At the hybrid DFT (HSE06) level, a randomly substituted solid solution of MoS0.486Se1.514 (R3m) shows a theoretical band gap with SOC of 1.41 eV, a theoretical minimum direct band gap of 1.95 eV and a theoretical bowing constant of the band gap of 0.01 eV. According to DFT (r2SCAN), tetragonal Ta4N5 (tantalum nitride) (I4/m) has a N_5d(E_F) of Ta in states/(eV·Ta atom) of 0.27 and a N_2p(E_F) of N in states/(eV·N atom) of 0.066. At the DFT (r2SCAN) level, tetragonal Ta3PdAg intermetallic (I4mm) shows a mean atomic volume of 17 A^3/atom. According to AM05, bcc platinum (remark: doubtful: the cell is unstable against strain in DFT) has a C11 of 208.2 GPa, a C12 of 316.6 GPa and a C44 of 170.6 GPa.